Formula	Symmetry	System	Functional	Remark	Result
(0001)-oriented Zn15Mg2Ce2 surface	R-3m	-	RPBE	-	E_ads(N) from RPBE -0.87 eV
ordered In0.875Al0.125As	F-43m	carbon replacing arsenic, 16e site at (0.88, 0.88, 0.88), most favorable growth conditions for the defect	r²SCAN+rVV10 with HSE06 band edges	-	formation energy (charge 0, Fermi level at VBM) 2.76 eV; formation energy (charge -1, Fermi level at VBM) 2.79 eV
Co3Fe3CrNb3Ge2	P3m1	-	DFT-r2SCAN	-	maximum on-site magnetic moment 3.18 μB; magnetisation μ_0M 0.33 T; Fermi-level spin polarization magnitude 7 %
LiYSeTe	P3m1	on the lattice of LiScSeTe	DD-PBE0	-	theoretical band gap 2.02 eV
NiYbO3 perovskite	P2_1/c	-	r²SCAN+U	-	hole mass 16° off the ab-plane normal 0.65 m_e; b-axis hole mass m_h,b 1.2 m_e; effective hole mass along a direction 16° from the a axis 1.7 m_e
Ga8TeSe4S3	P3m1	1 GPa	rev-vdW-DF2	-	average volume per atom 23.6 Å3/atom
zinc-blende Si0.5Ge0.5	-	phosphorus-oxygen pair (P_Si–O_i), chemically ordered alloy	DFT-HSE06	P_Si–O_i(+1) can rearrange into a lower defect; shallow levels aren't counted	energetically favoured charge state throughout the gap 1 e
V2ZnO4	I4_1/a	-	r²SCAN+U	-	mean coefficient of linear thermal expansion at 1000 K 7.5 ppm/°C; mean coefficient of linear thermal expansion at 1300 K 7.7 ppm/°C
K4MnBr6	R-3c	neutral Mn vacancy, 44-atom cell	DFT-HSE06	-	theoretical largest energy gap near the Fermi level 2.458 eV; theoretical occupied-unoccupied gap 1.036 eV; total spin moment per cell 13 μB; max. atomic spin moment m_s 4.667 μB
BaLaAuTe3	Cmcm	-	SevenNet-0 (machine-learned potential)	-	lowest optical phonon frequency at Γ (imaginary shown as negative) 19.05 cm^-1
LaGe2TaO8	I-4m2	-	DFT-r2SCAN	-	electron band mass 2.20 m_e
C7H7MnN7O	Cc	-	r²SCAN+rVV10	-	ΔE to next VB (same spin) 0.15 eV